formula  symmetry  theory  linear dichroism in N K-edge XAS [Mb]  E$_{CBM}$ − E$_{peak}$ for the first N K-edge XANES peak (BSE) [eV]
MgHfN$_2$  I4$_1$/amd  BSE on r2SCAN  0.67  -1.1